Simulation summary

Cs2LiLuBi2 (Ibam) by r2SCAN+rVV10 → formation energy from the elements -0.7 eV/atom
P4_2/mnm GeO2 (100)/I4/mmm Sr2ZnN2 (001) heterointerface by r2SCAN+rVV10 with HSE06 band edges → valence-band offset (GeO2 minus Sr2ZnN2) -3.96 eV, conduction-band offset (GeO2 minus Sr2ZnN2) -1.84 eV